DFT (r2SCAN) predicts that KAu2PSe4 (I222) has a lattice constant a of 6.449 Å, a lattice constant b of 8.282 Å and a lattice constant c of 8.544 Å.
DFT-PBEsol predicts that RhIr3 (P63/mmc) has a volume of 14 Å³/atom.
r²SCAN+DMFT at 600 K with a fixed double counting predicts that RuCo4Y4CaC5 (P42/m) (double counting: fixed, bands: r2scan, kelvin: 600) has a magnetic ions' share of the states at the poorer edge of the gap by DMFT, taken as 0 if there is no gap or a wide band sets it of 0.00 %.
DFT (r2SCAN) gives ScRh4Sn3 (I4/mmm) a permittivity at 633 nm (ε1) of 2.9 and a permittivity at 633 nm (ε2) of 15.
r²SCAN shifted to the HSE06 gap predicts that ReSm2O5 (P4/n) (remark: 4f levels left out) has a calculated onset above band gap of 0.50 eV, an onset of direct absorption at 10 per μm of 3.72 eV, a direct absorption at 589 nm of 0.012 per μm and an efficiency of an ideal solar cell 0.5 μm thick by direct absorption of 9.8 %.
vdW-DF2 gives Cs3Bi2Br9 (P-3m1) a formation energy of -1.3 eV/atom.
DFT (r2SCAN) predicts that YNi5Sn2 (Immm) has an interband ε2 (3 eV) of 11 and an interband ε2 (5 eV) of 8.4.
r²SCAN+rVV10 predicts that UY3K4S8 (R-3m) has a largest spin moment within a sphere of 2.58 μB.
r²SCAN+rVV10 gives amorphous Ta40Zr40Ge20 oxide (remark: a learned potential made the glass) a Cahill-Pohl minimum thermal conductivity at 300 K of 0.87 W/(m K), a Cahill-Pohl minimum thermal conductivity at high temperature of 0.95 W/(m K), a longitudinal speed of sound of 4.52 km/s and a transverse speed of sound of 2.49 km/s.
r²SCAN+U+rVV10 gives MoN2F4 (P-1) a bulk over shear modulus of 1.98, a longitudinal sound speed of 3.17 km/s, a transverse sound speed of 1.74 km/s, a mean sound speed of 1.94 km/s, a Debye temperature of 231 K and a minimum lattice thermal conductivity of 0.59 W/(m K).
In experiments on Ti2Tm2O7 (Fd-3m), the density is 7010 kg/m³. hybrid DFT (HSE06) predicts that pyrochlore Ti2Tm2O7 has a density of 7.29 g/cm³ and an energy above competing phases of 12 meV/atom.
r²SCAN+rVV10 predicts that a P6322 SrTa4O11(10-12)/P21/m TiS3(001) junction has a shortest distance across of 2.66 Å.
Experimentally, TiZn2O4 (Fd-3m) has an optical gap of 3.44 eV (cubic inverse spinel, direct Tauc plot, phase assigned within multiphase powder, diffuse reflectance Tauc plot). hybrid DFT (HSE06) predicts that TiZn2O4 (Fd-3m) has a calculated band gap of 5.2 eV.
DFT (r2SCAN) predicts that La5AsTe4 (I4/mmm) has an electron phonon coupling lambda of 0.37, a three lowest branches share of lambda of 19 %, a superconducting temperature of 0.00 K, a superconducting temperature anisotropic of 0.12 K, a Sommerfeld coefficient with phonon enhancement of 18 mJ/(K² mol of formula units) and a states of both spins at Fermi level of 0.57 per eV per atom.
HISS predicts that CuOF (C2/m) has a calculated band gap of 0.0 eV.
DFT-PBEsol gives Sn4NiCo (R-3m) a formation energy of -0.2 eV/atom.
r²SCAN+rVV10 gives LaLi2NaBr6 (R3) an electrons per atom (filled shells, La 5d) of 1.6, an electrons per atom (filled shells, La 4f) of 0.2, a band centre from the valence band top (filled shells, La 4f) of -0.69 eV, an electrons per atom (filled shells, Br 4p) of 5.6 and a band centre from the valence band top (filled shells, Br 4p) of -1.08 eV.
DFT (r2SCAN) predicts that SrScSi4N7 (P63mc) (remark: signs depend on the cell's orientation) has a Pockels coefficient (r33) of 1.19 pm/V, a Pockels coefficient (r13) of -0.51 pm/V and a Pockels coefficient (r51) of -0.37 pm/V.
r²SCAN + SOC predicts that Ir2FeV (P4/mmm) has a spin magnetisation of 0.42 T.
r²SCAN+U gives CoBa2Si2O7 (C2/c) (T/K = 300) a median free path (heat carriers) of 30 nm, a median speed (heat carriers) of 2.5 km/s and a median lifetime (heat carriers) of 10 ps.
r²SCAN+D4 gives Ac3N2 (Fddd) a formation energy of -1.0 eV/atom.
r²SCAN+U+rVV10 gives C12H16I3KMnO15 (P1) a hole mass (along a) of 0.62 m_e and a hole mass (at 3° from the normal to the ab plane) of 12 m_e.
r²SCAN+U shifted to the HSE06 gap predicts that CoLa2O5 (P1) has a calculated onset above band gap of 0.04 eV, an onset of direct absorption at 10 per μm of 1.82 eV, a direct absorption at 589 nm of 18 per μm and an efficiency of an ideal solar cell 0.5 μm thick by direct absorption of 27.9 %.
r²SCAN+rVV10 predicts that the half-Heusler NiTiSb(110) surface has a work function of 4.4 eV.